Simulation summary

InAlPAs (space group Cm, No. 8)
functional: GGA-PBEsol
unit cell volume (16 atoms): 384.2 Å³

Ca₂SbF (space group P4/mmm, No. 123)
functional: GGA-PBE
unit cell volume (4 atoms): 101.4 Å³

Y₄B₃ (space group I4/mmm, No. 139)
functional: r²SCAN
unit cell volume (Z = 4): 597.8 Å³

Sr₃NdGe₄O₁₂ (space group P4/mmm, No. 123)
functional: r2SCAN+rVV10
unit cell volume: 227.0 Å³
number of atoms in the cell: 20

Ba₂SrCaTe₄ (space group I4/mmm, No. 139)
functional: GGA-PBEsol
unit cell volume: 609.5 Å³
number of formula units Z: 2
volume per atom: 38.09 Å³

Mo₇O(P₂O₇)₆ (space group Amm2, No. 38)
functional: r2SCAN+U
unit cell volume: 1700 Å³
number of atoms in the cell: 124
volume per atom: 13.71 Å³

Zr₅Ge₃ (space group P6₃/mcm, No. 193)
functional: GGA-PBEsol
unit cell volume: 308.8 Å³
number of formula units Z: 2
volume per atom: 19.30 Å³

MgTa₂S₄ (space group Imm2, No. 44)
functional: SevenNet-0 (machine-learned potential)
unit cell volume (Z = 2): 258.7 Å³
volume per atom: 18.48 Å³

α-bismuth monobromide
functional: r2SCAN+rVV10
unit cell volume: 1109 Å³
number of formula units Z: 16

AgCd₂AlTe₄ (space group I4̄2m, No. 121)
functional: r²SCAN
unit cell volume (16 atoms): 527.1 Å³

CoPtSe₄ (space group P2/m, No. 10)
functional: r2SCAN+rVV10
unit cell volume (6 atoms): 114.4 Å³

PbCd₂STe₂ (space group Imm2, No. 44)
functional: GGA-PBEsol
unit cell volume (Z = 2): 411.3 Å³
volume per atom: 34.28 Å³

AgCu₂AsS₄ (space group Pmn2₁, No. 31)
functional: GGA-PBEsol
unit cell volume (16 atoms): 303.5 Å³

wurtz-kesterite Li₂ZnSnS₄
functional: r²SCAN
unit cell volume (Z = 2): 342.9 Å³
volume per atom: 21.43 Å³

ErNiSn₄ (space group Cmmm, No. 65)
functional: r²SCAN
unit cell volume: 548.9 Å³
number of atoms in the cell: 24

LiBe(CO3)F (space group P31c)
functional: HSE
unit cell volume (14 atoms): 167.2 Å³

Sr₂OCl₂ (space group Cmmm, No. 65)
functional: r²SCAN
unit cell volume (Z = 2): 240.6 Å³

Cr₃(P₂O₇)₂ (space group P1̄, No. 2)
functional: r2SCAN+U
unit cell volume (Z = 2): 473.3 Å³

RbTl₃PbS₃ (space group P2₁/m, No. 11)
functional: r2SCAN+rVV10
unit cell volume: 487.4 Å³
number of formula units Z: 2

Ti2ZrVGe2 (space group P-4m2)
functional: PET-MAD-S 1.6 (machine-learned potential)
unit cell volume: 101.0 Å³
number of formula units Z: 1

YNiCuZn (space group R3m, No. 160)
functional: CHGNet 0.3.0 (machine-learned potential)
unit cell volume (hexagonal axes, Z = 3): 205.7 Å³

BiInTe₃ (space group Cm, No. 8)
functional: rev-vdW-DF2
unit cell volume: 330.7 Å³
number of atoms in the cell: 10

RbVCl₃ (space group Pm3̄m, No. 221)
functional: r2SCAN+U
unit cell volume: 126.2 Å³
number of formula units Z: 1

HfSnSi₂O₈ (space group Immm, No. 71)
functional: PET-MAD-S 1.6+D3(BJ) (machine-learned potential)
unit cell volume: 238.2 Å³
number of atoms in the cell: 24